| Formula | Symmetry | Theory | Result |
|---|---|---|---|
| Ga<sub>2</sub>Co<sub>3</sub>Mo | P4/mmm, #123 | r²SCAN | field gradient Vzz (Mo) 4.46 ×10²¹ V/m²; field gradient's asymmetry (Mo) 0.00; quadrupole coupling size (Mo) 2.37 MHz; highest NQR line (Mo) 0.712 MHz; field gradient Vzz (Ga) -1.56 ×10²¹ V/m²; field gradient's asymmetry (Ga) 0.00 |
| In<sub>5</sub>FeTi | P4/mmm, #123 | r²SCAN | field gradient Vzz (Ti) -1.03 ×10²¹ V/m²; field gradient's asymmetry (Ti) 0.00; quadrupole coupling size (Ti) 6.16 MHz; highest NQR line (Ti) 1.32 MHz; field gradient Vzz (Fe) 1.22 ×10²¹ V/m²; field gradient's asymmetry (Fe) 0.00 |
| Fr2K(CO3)2 | C2/m | r²SCAN | field gradient Vzz (Fr) 23.1 ×10²¹ V/m²; field gradient's asymmetry (Fr) 0.01; field gradient Vzz (K) 2.07 ×10²¹ V/m²; field gradient's asymmetry (K) 0.01; quadrupole coupling size (K) 3.02 MHz; highest NQR line (K) 1.51 MHz |
| TiIn<sub>3</sub>Y<sub>3</sub>S<sub>8</sub> | R-3m, #166 | r2SCAN+rVV10 | field gradient Vzz (Y) 3.09 ×10²¹ V/m²; field gradient's asymmetry (Y) 0.36; field gradient Vzz (In) -3.66 ×10²¹ V/m²; field gradient's asymmetry (In) 0.15; quadrupole coupling size (In) 68.4 MHz; highest NQR line (In) 11.4 MHz |
| GaRhV | P6<sub>3</sub>/mmc, #194 | r²SCAN | field gradient Vzz (V) -1.96 ×10²¹ V/m²; field gradient's asymmetry (V) 0.00; quadrupole coupling size (V) 2.47 MHz; highest NQR line (V) 0.528 MHz; field gradient Vzz (Rh) 3.76 ×10²¹ V/m²; field gradient's asymmetry (Rh) 0.00 |
| V3NiPt4 | Pmmm | r²SCAN | field gradient Vzz (Ni) -2.21 ×10²¹ V/m²; field gradient's asymmetry (Ni) 0.37; quadrupole coupling size (Ni) 8.64 MHz; highest NQR line (Ni) 4.42 MHz |
| CrV3O8 | Cm | r2SCAN+U | field gradient Vzz (Cr) 3.20 ×10²¹ V/m²; field gradient's asymmetry (Cr) 0.59; quadrupole coupling size (Cr) 11.6 MHz; highest NQR line (Cr) 6.13 MHz |
| Zn<sub>11</sub>CuNb | C2/m, #12 | r²SCAN | field gradient Vzz (Nb) -3.90 ×10²¹ V/m²; field gradient's asymmetry (Nb) 0.55; quadrupole coupling size (Nb) 30.1 MHz; highest NQR line (Nb) 4.90 MHz; field gradient Vzz (Cu) -1.40 ×10²¹ V/m²; field gradient's asymmetry (Cu) 0.70 |
| Cu<sub>2</sub>AgK<sub>2</sub>Cl<sub>6</sub> | C2/m, #12 | r2SCAN+U+rVV10 | field gradient Vzz (K) -0.66 ×10²¹ V/m²; field gradient's asymmetry (K) 0.41; quadrupole coupling size (K) 0.964 MHz; highest NQR line (K) 0.496 MHz; field gradient Vzz (Ag) 0.88 ×10²¹ V/m²; field gradient's asymmetry (Ag) 0.98 |
| In<sub>3</sub>CuAs<sub>2</sub>Se<sub>2</sub> | P-4m2, #115 | r2SCAN+rVV10 | field gradient Vzz (Cu) 0.40 ×10²¹ V/m²; field gradient's asymmetry (Cu) 0.00; quadrupole coupling size (Cu) 2.10 MHz; highest NQR line (Cu) 1.05 MHz; field gradient Vzz (As) 1.44 ×10²¹ V/m²; field gradient's asymmetry (As) 0.20 |
| MgCa<sub>3</sub>P | P2<sub>1</sub>/m, #11 | r2SCAN+rVV10 | field gradient Vzz (Mg) 0.70 ×10²¹ V/m²; field gradient's asymmetry (Mg) 0.62; quadrupole coupling size (Mg) 3.36 MHz; highest NQR line (Mg) 0.947 MHz; field gradient Vzz (P) 0.34 ×10²¹ V/m²; field gradient's asymmetry (P) 0.16 |
| Y3MgRhPt2Zn2 | Amm2 | r²SCAN | field gradient Vzz (Zn) 2.81 ×10²¹ V/m²; field gradient's asymmetry (Zn) 0.01; quadrupole coupling size (Zn) 8.29 MHz; highest NQR line (Zn) 2.49 MHz |
| Nb2NiPd | P4/mmm | r²SCAN | field gradient Vzz (Nb) -1.76 ×10²¹ V/m²; field gradient's asymmetry (Nb) 0.00; quadrupole coupling size (Nb) 13.6 MHz; highest NQR line (Nb) 2.27 MHz; field gradient Vzz (Ni) -2.00 ×10²¹ V/m²; field gradient's asymmetry (Ni) 0.00 |
| Y4Pt2O | P21/m | r²SCAN | field gradient Vzz (O) 0.44 ×10²¹ V/m²; field gradient's asymmetry (O) 0.49; quadrupole coupling size (O) 0.273 MHz; highest NQR line (O) 0.079 MHz |
| Pt<sub>9</sub>CoFe<sub>2</sub> | P4/mmm, #123 | r²SCAN | field gradient Vzz (Fe) 1.29 ×10²¹ V/m²; field gradient's asymmetry (Fe) 0.42; field gradient Vzz (Co) -2.43 ×10²¹ V/m²; quadrupole coupling size (Co) 24.7 MHz; highest NQR line (Co) 5.23 MHz |
| Cd<sub>2</sub>Ca | Imma, #74 | r²SCAN | field gradient Vzz (Ca) -0.58 ×10²¹ V/m²; field gradient's asymmetry (Ca) 0.63; quadrupole coupling size (Ca) 0.569 MHz; highest NQR line (Ca) 0.117 MHz; field gradient Vzz (Cd) 8.41 ×10²¹ V/m²; field gradient's asymmetry (Cd) 0.31 |
| Sr<sub>3</sub>RhCmO<sub>6</sub> | R-3c, #167 | r²SCAN | field gradient Vzz (O) 8.22 ×10²¹ V/m²; field gradient's asymmetry (O) 0.19; quadrupole coupling size (O) 5.09 MHz; highest NQR line (O) 1.51 MHz |
| Pt<sub>3</sub>PdY<sub>2</sub>Si<sub>4</sub> | P-4m2, #115 | r²SCAN | field gradient Vzz (Y) 2.67 ×10²¹ V/m²; field gradient's asymmetry (Y) 0.24; field gradient Vzz (Pd) 1.76 ×10²¹ V/m²; field gradient's asymmetry (Pd) 0.00; quadrupole coupling size (Pd) 28.1 MHz; highest NQR line (Pd) 8.43 MHz |
| ZrInKBr<sub>6</sub> | P-31c, #163 | r2SCAN+rVV10 | field gradient Vzz (Br) 11.9 ×10²¹ V/m²; field gradient's asymmetry (Br) 0.94; quadrupole coupling size (Br) 88.8 MHz; highest NQR line (Br) 50.5 MHz |
| NpPd<sub>2</sub>Rb<sub>2</sub>Se<sub>4</sub> | C2/m, #12 | r2SCAN+rVV10 | field gradient Vzz (Rb) -3.19 ×10²¹ V/m²; field gradient's asymmetry (Rb) 0.43; quadrupole coupling size (Rb) 10.3 MHz; highest NQR line (Rb) 5.30 MHz |
| C12H14O2S | P-1 | r2SCAN+rVV10 | field gradient Vzz (S) -20.1 ×10²¹ V/m²; field gradient's asymmetry (S) 0.18; quadrupole coupling size (S) 33.7 MHz; highest NQR line (S) 16.9 MHz |
| Sc2MgAg | P4/mmm | r²SCAN | field gradient Vzz (Sc) -1.25 ×10²¹ V/m²; field gradient's asymmetry (Sc) 0.98; quadrupole coupling size (Sc) 6.65 MHz; highest NQR line (Sc) 1.28 MHz; field gradient Vzz (Mg) -0.89 ×10²¹ V/m²; field gradient's asymmetry (Mg) 0.00 |
| CrV<sub>3</sub> | R-3m, #166 | r²SCAN | field gradient Vzz (Cr) -1.20 ×10²¹ V/m²; field gradient's asymmetry (Cr) 0.00; quadrupole coupling size (Cr) 4.35 MHz; highest NQR line (Cr) 2.18 MHz |
| AlTl<sub>2</sub>LiF<sub>6</sub> | Fm-3m, #225 | r²SCAN | field gradient Vzz (Li) 0.00 ×10²¹ V/m²; field gradient Vzz (Tl) 0.00 ×10²¹ V/m²; field gradient Vzz (Al) 0.00 ×10²¹ V/m²; field gradient Vzz (F) 6.94 ×10²¹ V/m²; field gradient's asymmetry (F) 0.00 |